## Ti6O7 [C2/m], N on the O site (site 3 of 4), substitution level 1/14
GFN1-xTB (tight binding) results
density of states within about 0.4 eV of the Fermi energy: 1.243 states/eV per atom

## Mn3Fe4 [R3], Al on the Fe site (site 2 of 2), substitution level 1/20
r2SCAN+rVV10 results
remark: doubtful: the run may have ended in a false, metastable or unconverged electronic or spin state
density of states within about 0.4 eV of the Fermi energy: 0.759 states/eV per atom
degree of spin polarisation around EF: -56.58 %
net magnetic moment of the simulation cell (spin only): 104 μB
largest local spin magnetic moment μ_spin: 3.602 μB

## ScHf4 [I4/m]
PBEsol results
density of states within about 0.4 eV of the Fermi energy: 1.394 states/eV per atom
Hill shear modulus: 43.33 GPa
modulus of elasticity (Hill average): 112.9 GPa
elastic tensor component C11: 144.4 GPa
elastic tensor component C12: 64.72 GPa
elastic tensor component C13: 77.85 GPa

## BaSrFe4P2As2 [Amm2]
r2SCAN-L results
density of states within about 0.4 eV of the Fermi energy: 0.723 states/eV per atom
mixing energy relative to SrFe2PAs and BaFe2PAs in the I4mm structure: 9.385 meV atom⁻¹

## SrFeRhAs2 [C2]
PBEsol results
remark: doubtful: it relaxed to a cell whose proportions differ from the given one's by over 8%
density of states within about 0.4 eV of the Fermi energy: 0.522 states/eV per atom
energy relative to the ordered I-4m2 structure: -27.18 meV atom⁻¹

## MgYRh [P31m], Hf on the Y site, substitution level 1/9
r2SCAN results
density of states within about 0.4 eV of the Fermi energy: 0.553 states/eV per atom

## Mo6AgSe8 [R-3], neutral Se-site vacancy (next to 4 Mo), 30-atom supercell
r2SCAN-L results
density of states within about 0.4 eV of the Fermi energy: 0.544 states/eV per atom

## Y2Ni6AlTl3 [C2/m]
r2SCAN results
density of states within about 0.4 eV of the Fermi energy: 0.822 states/eV per atom

## Nb4InSiC2 [P-6m2]
HISS results
density of states within about 0.4 eV of the Fermi energy: 0.329 states/eV per atom

## Mg2Ni3B [R-3m], neutral Ni-on-Mg antisite, 24-atom cell
AM05 results
density of states within about 0.4 eV of the Fermi energy: 0.598 states/eV per atom

## HfNbCrN3 [C2/c]
HSE12s results
density of states within about 0.4 eV of the Fermi energy: 0.211 states/eV per atom
degree of spin polarisation around EF: 19.58 %
largest local spin magnetic moment μ_spin: 2.862 μB

## Ca5GaGe2 [I4/mcm]
HSE06 results
density of states within about 0.4 eV of the Fermi energy: 0.489 states/eV per atom

## LaZn2In [Pmma]
r2SCAN results
density of states within about 0.4 eV of the Fermi energy: 0.413 states/eV per atom

## WTiIr2O8 [Cmm2]
r2SCAN results
density of states within about 0.4 eV of the Fermi energy: 0.046 states/eV per atom

## Zr2Ti3VN8 [Cm]
r2SCAN+D3(BJ) results
density of states within about 0.4 eV of the Fermi energy: 0.118 states/eV per atom

## CuAl2O4 spinel, Fe on the Cu site, substitution level 1/4
HISS results
density of states within about 0.4 eV of the Fermi energy: 0.008 states/eV per atom
net magnetic moment of the simulation cell (spin only): 7 μB
largest local spin magnetic moment μ_spin: 4.062 μB

## HfZr3GeSi [C2]
PBEsol results
density of states within about 0.4 eV of the Fermi energy: 0.564 states/eV per atom
frequency of the highest optical mode at Γ in the computed cell: 330.0 cm⁻¹
mixing energy relative to Hf4GeSi and Zr4GeSi in the I422 structure: 1.259 meV atom⁻¹

## Hf2SnS4TeSe [Cm]
vdW-DF-C09 results
density of states within about 0.4 eV of the Fermi energy: 0.193 states/eV per atom

## Mo2CoPtAl8 [R3]
MVS results
density of states within about 0.4 eV of the Fermi energy: 0.361 states/eV per atom

## ZrTi7C4 [Pm], neutral Ti vacancy (site 3 of 5), 36-atom cell
HISS results
density of states within about 0.4 eV of the Fermi energy: 0.416 states/eV per atom

## Ti7W5 [Cmmm], -1.5% biaxial strain parallel to (001)
r2SCAN results
density of states within about 0.4 eV of the Fermi energy: 1.302 states/eV per atom
strain-induced change in total energy: 6.745 meV atom⁻¹
mean in-plane stress (negative in compression): -4.136 GPa

## Ni2Pd4Cu3In3 [P3m1]
rSCAN results
density of states within about 0.4 eV of the Fermi energy: 0.519 states/eV per atom

## BaSrPt2Ni2 [Imm2]
r2SCAN results
density of states within about 0.4 eV of the Fermi energy: 0.605 states/eV per atom
frequency of the highest optical mode at Γ in the computed cell: 176.1 cm⁻¹
mixing energy relative to SrPtNi and BaPtNi in the Imma structure: 14.84 meV atom⁻¹

## γ′-Ni3Ga
HISS results
density of states within about 0.4 eV of the Fermi energy: 0.239 states/eV per atom
degree of spin polarisation around EF: -6.57 %
largest local spin magnetic moment μ_spin: 0.548 μB